Calculations on Tl2TeO3 [Pna2_1, orthorhombic] with r2SCAN+rVV10 yield a net magnetization of 0.00 μB per atom.

With r2SCAN+rVV10, we obtain for the bismuth oxide Bi13O20 [R3, rhombohedral] a net magnetization of 0.00 μB per atom.

Calculations on Tl3BaInI6 [I4mm] with r2SCAN+rVV10 yield a net magnetization of 0.00 μB per atom.

With r2SCAN, we obtain for EuRuGa2 [Cmcm] a net magnetization of 1.72 μB per atom.

With PBE, we obtain for the cesium iodide CsI [Amm2, orthorhombic] a net magnetization of 0.00 μB per atom.

Calculations on FeOF [P31m] with HSE06 yield a net magnetization of 0.56 μB per atom.

Calculations on NaFe4Sb12 [Im-3] with PBE yield a net magnetization of 0.18 μB per atom.

Calculations on intermetallic Cs3AuSn2 [R3, rhombohedral] with r2SCAN yield a net magnetization of 0.00 μB per atom.